Calculated properties

r²SCAN run on Nb₃Pd (Cmmm) finished: interband contribution to ε2 at 0.5 eV = 81, interband contribution to ε2 at 0.75 eV = 67, interband contribution to ε2 at 1 eV = 57, interband contribution to ε2 at 1.25 eV = 48, interband contribution to ε2 at 1.5 eV = 41, interband contribution to ε2 at 2 eV = 27
r²SCAN run on CaIn (I4/mmm) finished: interband contribution to ε2 at 3 eV = 8.3, interband contribution to ε2 at 5 eV = 4.6
r²SCAN run on La₂YPt₂AgIn₃ (Amm2) finished: interband contribution to ε2 at 3 eV = 13, interband contribution to ε2 at 5 eV = 6.5
r²SCAN run on SrYAl₆ (Pmm2) finished: interband contribution to ε2 at 3 eV = 16, interband contribution to ε2 at 5 eV = 5.3
r²SCAN run on MgPdAg2 (P4/mmm) finished: interband contribution to ε2 at 3 eV = 8.3, interband contribution to ε2 at 5 eV = 3.8
r²SCAN run on V₈Ga (Fmmm) finished: interband contribution to ε2 at 0.5 eV = 106, interband contribution to ε2 at 0.75 eV = 69, interband contribution to ε2 at 1 eV = 50, interband contribution to ε2 at 1.25 eV = 40, interband contribution to ε2 at 1.5 eV = 33, interband contribution to ε2 at 2 eV = 24
r²SCAN run on Nb₂Ru₅CuB₂ (P4/mbm) finished: interband contribution to ε2 at 0.5 eV = 44, interband contribution to ε2 at 0.75 eV = 38, interband contribution to ε2 at 1 eV = 32, interband contribution to ε2 at 1.25 eV = 28, interband contribution to ε2 at 1.5 eV = 36, interband contribution to ε2 at 2 eV = 32
r²SCAN run on SrNi₄Ge₄ (I4/m) finished: interband contribution to ε2 at 3 eV = 12, interband contribution to ε2 at 5 eV = 9.4